{"formula": "monoclinic RbCsH₂S₂", "sg": "Pm", "xc": "MACE-MPA-0 (machine-learned potential)", "conventional cell volume [Å³]": 179.2, "number of formula units Z": 1}
{"formula": "orthorhombic Au₃Ni₃Mo₂", "sg": "Pmmn", "xc": "DFT (r2SCAN)", "conventional cell volume (Z = 2) [Å³]": 228.8}
{"formula": "rhombohedral CaHfB₂O₆", "sg": "R3̄", "xc": "DFT (r2SCAN)", "conventional cell volume (hexagonal axes, Z = 3) [Å³]": 337.2}
{"formula": "trigonal Al₂SiGeO₆", "sg": "P31m", "xc": "DFT (r2SCAN)", "conventional cell volume (10 atoms) [Å³]": 112.1}
{"formula": "Ta3Nb2CN4", "sg": "P-6m2", "xc": "PET-OMat-S (machine-learned potential)", "conventional cell volume [Å³]": 111.3, "number of formula units Z": 1}
{"formula": "SrMgTi2SnO8", "sg": "Cm", "xc": "MACE-MPA-0 (machine-learned potential)", "conventional cell volume (26 atoms) [Å³]": 340.3}
{"formula": "orthorhombic SnICl", "sg": "Pnma", "xc": "HSE06+D3", "conventional cell volume [Å³]": 357.8, "number of formula units Z": 4, "volume per atom [Å³]": 29.82}
{"formula": "orthorhombic CoZrGe", "sg": "Pnma", "xc": "MACE-MPA-0 (machine-learned potential)", "conventional cell volume [Å³]": 187.9, "number of atoms in the cell": 12}
{"formula": "U(BH4)4", "sg": "I422", "xc": "r2SCAN+rVV10", "conventional cell volume [Å³]": 288.1, "number of formula units Z": 2}
{"formula": "Al3Ga3As4Sb2", "sg": "Cm", "xc": "AM05", "conventional cell volume (Z = 2) [Å³]": 602.3}
{"formula": "LaNiTeO6", "sg": "C2", "xc": "DFT (r2SCAN)", "conventional cell volume (18 atoms) [Å³]": 236.5}
{"formula": "SmOsSi3", "sg": "I4mm", "xc": "DFT (r2SCAN)", "conventional cell volume (Z = 2) [Å³]": 175.7, "volume per atom [Å³]": 17.57}
{"formula": "trigonal HfTi₅N₆", "sg": "P3̄m1", "xc": "r2SCAN+SOC", "conventional cell volume (12 atoms) [Å³]": 118.2}
{"formula": "TaIr2Ga", "sg": "I4/mmm", "xc": "r2SCAN+SOC", "conventional cell volume [Å³]": 119.8, "number of formula units Z": 2}
{"formula": "ErPO4", "sg": "I41/amd", "xc": "vdW-DF2", "conventional cell volume (Z = 4) [Å³]": 297.4, "volume per atom [Å³]": 12.39}
{"formula": "orthorhombic CaSr₁₂Ba₅", "sg": "Cmmm", "xc": "DFT (r2SCAN)", "conventional cell volume (36 atoms) [Å³]": 2107}
{"formula": "trigonal Co₉PtFeMn", "sg": "P3m1", "xc": "DFT-PBE", "conventional cell volume (Z = 1) [Å³]": 139.3}
{"formula": "monoclinic BiCrO₄", "sg": "C2/c", "xc": "DFT-PBEsol", "remark": "doubtful: it relaxed to a cell whose proportions differ from the given one's by over 8%", "conventional cell volume [Å³]": 299.7, "number of formula units Z": 4}
{"formula": "NaTaSe2", "sg": "R3m", "xc": "r2SCAN+rVV10", "conventional cell volume (hexagonal axes) [Å³]": 238.6, "number of atoms in the cell": 12}
{"formula": "orthorhombic MgKBr₂Cl", "sg": "Cmcm", "xc": "r2SCAN+rVV10", "conventional cell volume [Å³]": 521.2, "number of formula units Z": 4}
{"formula": "B-type Sc2O3", "sg": "C2/m", "xc": "rigid-ion Morse (force field)", "conventional cell volume [Å³]": 347.6, "number of formula units Z": 6, "volume per atom [Å³]": 11.59}
{"formula": "monoclinic VNBr₂", "sg": "C2/m", "xc": "HSE06+D3", "conventional cell volume [Å³]": 357.4, "number of atoms in the cell": 16, "volume per atom [Å³]": 22.34}
{"formula": "tetragonal Rb₂PI₅", "sg": "I4mm", "xc": "DFT (r2SCAN)", "conventional cell volume [Å³]": 728.9, "number of atoms in the cell": 16, "volume per atom [Å³]": 45.56}
{"formula": "tetragonal K₇O₂BrCl₂", "sg": "I4/mmm", "xc": "r2SCAN+rVV10", "conventional cell volume [Å³]": 672.7, "number of atoms in the cell": 24}
{"formula": "trigonal Hf₃S₄Te₂", "sg": "P3̄m1", "xc": "r2SCAN+D3(BJ)", "conventional cell volume (9 atoms) [Å³]": 223.8}
{"formula": "cubic FeLaO₃", "sg": "Pm3̄m", "xc": "DFT-PBEsol", "conventional cell volume (5 atoms) [Å³]": 55.20}
{"formula": "tetragonal ZnBaSi", "sg": "P4/nmm", "xc": "DFT (r2SCAN)", "conventional cell volume [Å³]": 154.1, "number of formula units Z": 2, "volume per atom [Å³]": 25.69}
{"formula": "cubic Ni₃Mn₄YO₁₂", "sg": "Im3̄", "xc": "PBE+U", "conventional cell volume [Å³]": 400.4, "number of formula units Z": 2}
{"formula": "orthorhombic SnAu₂BaS₄", "sg": "I222", "xc": "r2SCAN+rVV10", "conventional cell volume (Z = 2) [Å³]": 415.0, "volume per atom [Å³]": 25.94}
{"formula": "rhombohedral Sn₆AuCo", "sg": "R3̄", "xc": "DFT-PBEsol", "conventional cell volume (hexagonal axes, 24 atoms) [Å³]": 563.1}
{"formula": "rhombohedral InYO₃", "sg": "R3c", "xc": "DFT-PBEsol", "conventional cell volume (hexagonal axes) [Å³]": 404.8, "number of atoms in the cell": 30}
{"formula": "monoclinic KCs₂HSe₂O₈", "sg": "C2/m", "xc": "vdW-DF-cx", "conventional cell volume (Z = 2) [Å³]": 495.5, "volume per atom [Å³]": 17.70}